Calculated properties

Calculations on wurtzite InSb (P6<sub>3</sub>mc, hexagonal) with DFT (PBE) yield a unit cell volume (4 atoms) of 144.3 Å³. Calculations on orthorhombic SiSn (Pmma, orthorhombic) with DFT (PBE) yield a volume of the unit cell of 110.8 Å³ and a number of atoms in the cell of 4. With HSE06 hybrid DFT, we obtain for InNi8CuSn2 (P3m1) a unit cell volume (12 atoms) of 153.2 Å³. Calculations on orthorhombic Al<sub>5</sub>PAsSb<sub>3</sub> (Imm2, orthorhombic) with HSE06 hybrid DFT yield a unit cell volume of 521.1 Å³, a number of formula units Z of 2 and a volume per atom of 26.06 Å³. Calculations on orthorhombic Mg<sub>2</sub>Cd<sub>2</sub>ZnS<sub>5</sub> (Imm2, orthorhombic) with DFT (PBEsol) yield a volume of the unit cell of 453.8 Å³ and a number of formula units Z of 2. With DFT (PBEsol), we obtain for Ba2ZnF6 (P-3m1) a volume of the conventional unit cell (Z = 1) of 128.2 Å³ and a volume per atom of 14.24 Å³. With PET-OMAD-S (machine-learned potential), we obtain for monoclinic Hg<sub>8</sub>S<sub>6</sub>TeSe (Pm, monoclinic) a unit-cell volume of 428.5 Å³, a number of formula units Z of 1 and a volume per atom of 26.78 Å³. Calculations on trigonal PbAs<sub>2</sub>O<sub>6</sub> (P-31m, trigonal) with r2SCAN meta-GGA yield a unit cell volume of 114.6 Å³ and a number of atoms in the cell of 9. With r²SCAN+rVV10, we obtain for S3SrTe (Pna21, no. 33) a unit cell volume of 533.6 Å³ and a number of formula units Z of 4. Calculations on tetragonal BaPbMo<sub>2</sub>O<sub>8</sub> (I-4, tetragonal) with r2SCAN meta-GGA yield a unit cell volume (24 atoms) of 380.4 Å³. Calculations on cubic BaPbO<sub>3</sub> (Pm-3m, cubic) with DFT (PBEsol) yield a unit cell volume of 78.52 Å³ and a number of formula units Z of 1. Calculations on triclinic C<sub>15</sub>H<sub>14</sub>Cl<sub>2</sub>N<sub>2</sub>O<sub>2</sub> (P-1, triclinic) with r²SCAN+rVV10 yield a cell volume (Z = 2) of 718.2 Å³.